Simulation summary

| Formula | Space group | Case | Method | Remark | Result |
|---|---|---|---|---|---|
| Ba2Zn2(PO4)2(TeO3) | P21/c | - | DFT-r2SCAN | - | shear modulus 25.9 GPa; Young's modulus 67.0 GPa; Poisson ratio 0.29; density 4.79 g/cm³; hydrostatic bulk modulus 52.7 GPa; universal anisotropy index 0.42 |
| tetragonal La₂BaSb₂ | P4/mbm, tetragonal | - | r2SCAN+rVV10 | - | field gradient Vzz (Sb) -4.45 ×10²¹ V/m² |
| LiNbO3-type TaLiO₃ | - | Cl interstitial | r2SCAN with HSE06 band edges | - | unpaired electrons (charge +5) 0.00; unpaired electrons (charge +3) 0.00; unpaired electrons (charge +2) 1; unpaired electrons (charge +1) 0.00; unpaired electrons (charge -1) 0.00 |
| monoclinic ordered Al₀.₇₅Ga₀.₂₅Se₀.₅S₀.₅ | Pm, monoclinic | - | r2SCAN+D3(BJ) | - | calculated band gap 1.55 eV |
| tetragonal Al₆HfSc | P4/mmm, tetragonal | - | DFT-r2SCAN | - | volume 16.9 Å³/atom |
| rhombohedral C₈H₂₄As₆BiN₂RbS₁₂ | R3̄, rhombohedral | - | r2SCAN+rVV10 | - | shear modulus 11.0 GPa; Young's modulus 27.0 GPa; Poisson ratio 0.22; density 2.76 g/cm³; hydrostatic bulk modulus 16.1 GPa; universal anisotropy index 0.49 |
| amorphous Si79Al21 oxynitride with 51% N | - | - | r2SCAN+rVV10 | a learned potential made the glass | density 2.84 g/cm³ |
| monoclinic Bi₃AsS₃ | P2₁/m, monoclinic | (010) face, 10.3 Å film | DFT-PBEsol | doubtful: the gap is so narrow that the bands may be crossed or inverted | calculated band gap 0.14 eV |
| hexagonal RuMg₂LiH₇ | P6₃/mmc, hexagonal | Li-site vacancy | r2SCAN with HSE06 band edges | - | transition level above valence band (+3/-1) 1.91 eV; transition level below conduction band (+3/-1) 2.64 eV |
| tetragonal ordered Ge₀.₅Sn₀.₅TaC | I4̄m2, tetragonal | - | DFT-PBEsol | without LO-TO splitting | highest zone-center phonon 658 cm-1 |
| trigonal Al₂AuPt₃Y₂ | P3m1, trigonal | - | r2SCAN+rVV10 | - | density of states within about 0.2 eV of the Fermi level 0.513 states/eV per atom |
| orthorhombic VO(SO₄)·5H₂O | Pmn2₁, orthorhombic | - | r2SCAN+U+rVV10 | - | distance to the next valence band of its spin 0.00 eV; distance to the valence top of the other spin 1.13 eV |